Compound & Symmetry & Case & Theory & Result \\
\hline
hexagonal La₃Mg₃PtAu₂ & P6̄2m, no. 189 & - & DFT-r2SCAN & Mg quadrupolar coupling constant C_Q (absolute value) 3.90 MHz; highest pure quadrupole resonance frequency of magnesium 1.14 MHz \\
tetragonal Mn₆FeSnN₂ & P4/mmm, no. 123 & - & DFT-r2SCAN & Drude plasma frequency 3.09 eV; rms electron group velocity at E_F 3.71 ×10⁵ m/s; product of resistivity and mean free path 21.4 ×10⁻¹⁶ Ω m²; lowest plasma frequency ω_p 2.98 eV; maximum plasma energy ħω_p 3.15 eV; ρλ product along the best axis 20.6 ×10⁻¹⁶ Ω m² \\
PtIn6Ge2O9 & Fm-3m & interstitial O & r²SCAN with HSE06 band edges & (1-/0) CTL above the VBM 1.59 eV; (1-/0) CTL below the CBM 0.96 eV \\
tetragonal Sr₄As₂O & I4/mmm, no. 139 & native arsenic interstitial, at the chemical potential limit most favorable to the defect & r²SCAN+rVV10 with HSE06 band edges & defect formation energy ΔH_D,q (q = +1, E_F = E_V) 1.26 eV; defect formation energy ΔH_D,q (q = 0, E_F = E_V) 1.40 eV; defect formation energy ΔH_D,q (q = -1, E_F = E_V) 1.97 eV; defect formation energy ΔH_D,q (q = -2, E_F = E_V) 4.35 eV \\
monoclinic K₃La(AsO₄)₂ & P2₁, no. 4 & - & DFT-r2SCAN & elastic tensor component C11 73.0 GPa; elastic tensor component C12 25.5 GPa; elastic tensor component C13 30.1 GPa; elastic tensor component C22 91.0 GPa; elastic tensor component C23 34.4 GPa; elastic tensor component C33 114 GPa \\
monoclinic Sc₂YGaN₄ & C2/m, no. 12 & at the lattice parameters of Sc₂InGaN₄ & HISS & calculated minimum direct energy gap 2.714 eV \\
tetragonal Cu₂InAlS₄ & I4̄2m, no. 121 & tin-for-indium substitution & r²SCAN with HSE06 band edges & number of unpaired electrons in the +1 charge state 0.00; number of unpaired electrons in the 0 charge state 1; number of unpaired electrons in the -1 charge state 0.00 \\
monoclinic Co₇(TeO₃)₄Br₆ & C2/c, no. 15 & - & r²SCAN+U & energy separation between the spin-up and spin-down valence band maxima 0.02 eV; fully spin-polarised energy range at the bottom of the conduction band 0.31 eV \\
Y8RuZn2 & C2/m & - & DFT-r2SCAN & mean Ru spin magnetic moment including the spin polarization it induces 0.03 Bohr magnetons \\
trigonal InAl₃PAs₃ & P3m1, no. 156 & (112̄0) facet, d_slab = 6.1 Å & HISS & valence band maximum below the vacuum level 6.1 eV \\
Sn7F16 & C2/c & - & r²SCAN+rVV10 & elastic tensor component C46 -0.7 GPa \\
monoclinic Sc₃Pd₇ & C2/m, no. 12 & - & DFT-r2SCAN & electronic DOS at the Fermi energy 0.35 per eV per atom \\